{"compound": "K3Ce3TiS8", "space_group": "#166", "method": "r²SCAN+rVV10", "m(Ce) [μ_B]": 0.94, "m(Ti) [μ_B]": 0.13}
{"compound": "AgV2F12", "space_group": "#2", "method": "r²SCAN+rVV10", "m(Ag) [μ_B]": 0.59}
{"compound": "NbRu2Cu", "space_group": "#123", "method": "DFT (r2SCAN)", "m(Nb) [μ_B]": -0.11, "m(Ru) [μ_B]": 0.41, "m(Cu) [μ_B]": 0.07}
{"compound": "BaMg30FeO32", "space_group": "#123", "method": "r²SCAN+U", "m(Fe) [μ_B]": 3.25}
{"compound": "Nb2CrSi2", "space_group": "#127", "method": "DFT (r2SCAN)", "m(Nb) [μ_B]": -0.19, "m(Cr) [μ_B]": 2.76}
{"compound": "Sr4LaMg5", "space_group": "#123", "method": "DFT (r2SCAN)", "m(La) [μ_B]": 0.15}
{"compound": "TlCrGeTe3", "space_group": "#11", "method": "r²SCAN+rVV10", "m(Cr) [μ_B]": 3.16}
{"compound": "RbMnPaSe3", "space_group": "#63", "method": "r²SCAN+rVV10", "m(Mn) [μ_B]": 3.84, "m(Pa) [μ_B]": -1.04}